Calculated properties

r²SCAN run on Cu8Au2Ga in P-1 finished: energy above hull = 18 meV/atom, cohesive energy = 3.76 eV/atom, states at Fermi level = 0.29 per eV per atom, unenhanced Sommerfeld coefficient = 7.5 mJ/(mol K²), density = 11.36 g/cm³, formation energy with spin-orbit coupling = -0.057 eV/atom
r²SCAN run on Sc5Mg4Co2 in Pbam finished: energy above hull = 83 meV/atom, cohesive energy = 3.41 eV/atom, states at Fermi level = 0.76 per eV per atom, unenhanced Sommerfeld coefficient = 19.7 mJ/(mol K²), density = 3.24 g/cm³
r²SCAN run on K3PbCu2F9 in P-3m1 finished: energy above hull = 71 meV/atom, cohesive energy = 3.84 eV/atom, states at Fermi level = 0.12 per eV per atom, unenhanced Sommerfeld coefficient = 4.2 mJ/(mol K²), density = 4.47 g/cm³, formation energy with spin-orbit coupling = -2.409 eV/atom
r²SCAN run on Rb3Ca4F12 in Im-3 finished: energy above hull = 76 meV/atom, cohesive energy = 4.66 eV/atom, states at Fermi level = 0.78 per eV per atom, unenhanced Sommerfeld coefficient = 34.8 mJ/(mol K²), density = 3.02 g/cm³
r²SCAN run on Zr3TiFe8 in R3m finished: energy above hull = 2 meV/atom, cohesive energy = 5.13 eV/atom, states at Fermi level = 0.61 per eV per atom, unenhanced Sommerfeld coefficient = 17.2 mJ/(mol K²), density = 7.32 g/cm³
r²SCAN run on ScFe2 in Fd-3m finished: energy above hull = 0.0 meV/atom, cohesive energy = 4.62 eV/atom, states at Fermi level = 0.63 per eV per atom, unenhanced Sommerfeld coefficient = 4.44 mJ/(mol K²), density = 5.96 g/cm³
r2SCAN+U+rVV10 run on Cs2KMnI6 in P-3m1 finished: energy above hull = 83 meV/atom, states at Fermi level = 0.19 per eV per atom, unenhanced Sommerfeld coefficient = 4.4 mJ/(mol K²), density = 4.03 g/cm³, formation energy with spin-orbit coupling = -1.247 eV/atom
r²SCAN run on Y2Ru2Al in Cmce finished: energy above hull = 18 meV/atom, cohesive energy = 5.37 eV/atom, states at Fermi level = 0.64 per eV per atom, unenhanced Sommerfeld coefficient = 7.55 mJ/(mol K²), density = 6.76 g/cm³
r²SCAN run on Fe5Co2 in C2/m finished: energy above hull = 58 meV/atom, cohesive energy = 4.77 eV/atom, states at Fermi level = 0.39 per eV per atom, unenhanced Sommerfeld coefficient = 6.37 mJ/(mol K²), density = 8.21 g/cm³
r²SCAN run on Sr2InSnO6 in P2_1/c finished: energy above hull = 104 meV/atom, cohesive energy = 4.87 eV/atom, states at Fermi level = 0.67 per eV per atom, unenhanced Sommerfeld coefficient = 15.7 mJ/(mol K²), density = 6.08 g/cm³, formation energy with spin-orbit coupling = -2.234 eV/atom
r²SCAN run on Sr4PdAu2 in Cm finished: energy above hull = 27 meV/atom, cohesive energy = 3.24 eV/atom, states at Fermi level = 0.56 per eV per atom, unenhanced Sommerfeld coefficient = 9.17 mJ/(mol K²), density = 6.19 g/cm³, formation energy with spin-orbit coupling = -0.648 eV/atom
r²SCAN run on CuGaO2 in I-42d finished: energy above hull = 176 meV/atom, cohesive energy = 4.44 eV/atom, states at Fermi level = 0.18 per eV per atom, unenhanced Sommerfeld coefficient = 1.68 mJ/(mol K²), density = 5.85 g/cm³; vs expt.: CuGaO2 (R-3m): density = 6.034 g/cm³ (X-ray)
r²SCAN run on FeTa4S8 in P63/mmc finished: energy above hull = 0.0 meV/atom, cohesive energy = 5.80 eV/atom, states at Fermi level = 0.37 per eV per atom, unenhanced Sommerfeld coefficient = 11.4 mJ/(mol K²), density = 7.29 g/cm³, formation energy with spin-orbit coupling = -1.173 eV/atom
r2SCAN+rVV10 run on BaLaCl4 in C2/c finished: energy above hull = 24 meV/atom, cohesive energy = 4.73 eV/atom, states at Fermi level = 0.08 per eV per atom, unenhanced Sommerfeld coefficient = 1.14 mJ/(mol K²), density = 3.92 g/cm³
r²SCAN run on CaYPtAu in Amm2 finished: energy above hull = 71 meV/atom, cohesive energy = 4.86 eV/atom, states at Fermi level = 0.65 per eV per atom, unenhanced Sommerfeld coefficient = 6.12 mJ/(mol K²), density = 9.28 g/cm³, formation energy with spin-orbit coupling = -1.019 eV/atom
r²SCAN run on Ca2NiIn8 in P4/mmm finished: energy above hull = 24 meV/atom, cohesive energy = 2.90 eV/atom, states at Fermi level = 0.41 per eV per atom, unenhanced Sommerfeld coefficient = 10.7 mJ/(mol K²), density = 6.73 g/cm³
r²SCAN run on LaRu2IrB2 in Cmmm finished: energy above hull = 41 meV/atom, cohesive energy = 6.57 eV/atom, states at Fermi level = 0.52 per eV per atom, unenhanced Sommerfeld coefficient = 7.32 mJ/(mol K²), density = 11.28 g/cm³, formation energy with spin-orbit coupling = -0.563 eV/atom
r²SCAN run on V6CoSi in Pm-3 finished: energy above hull = 30 meV/atom, cohesive energy = 4.98 eV/atom, states at Fermi level = 1.28 per eV per atom, unenhanced Sommerfeld coefficient = 24.24 mJ/(mol K²), density = 6.49 g/cm³
r²SCAN run on IrPd3 in I4/mmm finished: energy above hull = 153 meV/atom, cohesive energy = 4.70 eV/atom, states at Fermi level = 1.47 per eV per atom, unenhanced Sommerfeld coefficient = 13.84 mJ/(mol K²), density = 14.51 g/cm³, formation energy with spin-orbit coupling = 0.127 eV/atom
r²SCAN run on Hf3Zr3CuSb2 in P-62m finished: energy above hull = 96 meV/atom, cohesive energy = 5.49 eV/atom, states at Fermi level = 0.83 per eV per atom, unenhanced Sommerfeld coefficient = 17.55 mJ/(mol K²), density = 9.71 g/cm³, formation energy with spin-orbit coupling = -0.471 eV/atom
r²SCAN run on AgPd2O4 in Fd-3m finished: energy above hull = 77 meV/atom, cohesive energy = 3.60 eV/atom, states at Fermi level = 0.27 per eV per atom, unenhanced Sommerfeld coefficient = 4.55 mJ/(mol K²), density = 7.20 g/cm³
r²SCAN run on Zr6NbRh2 in C2/m finished: energy above hull = 82 meV/atom, cohesive energy = 6.03 eV/atom, states at Fermi level = 0.81 per eV per atom, unenhanced Sommerfeld coefficient = 17.19 mJ/(mol K²), density = 7.81 g/cm³
r²SCAN run on TaMo2 in P-3m1 finished: energy above hull = 25 meV/atom, cohesive energy = 6.56 eV/atom, states at Fermi level = 0.47 per eV per atom, unenhanced Sommerfeld coefficient = 3.36 mJ/(mol K²), density = 12.66 g/cm³, formation energy with spin-orbit coupling = -0.164 eV/atom
r²SCAN run on Sr8CrRh3O16 in I-42m finished: energy above hull = 5 meV/atom, cohesive energy = 5.21 eV/atom, states at Fermi level = 0.37 per eV per atom, unenhanced Sommerfeld coefficient = 24.4 mJ/(mol K²), density = 5.81 g/cm³